Computed values

Hg<sub>2</sub>SnSiP<sub>4</sub> in Ama2, No. 40 | r2SCAN | energy difference ΔE with respect to the I-4 ordered configuration 42.12 meV atom⁻¹
Ag4Cl2IBr in Ama2 | LDA (remark: doubtful: it includes the strain energy of another functional's geometry) | energy difference ΔE with respect to the I-4 ordered configuration 8.884 meV atom⁻¹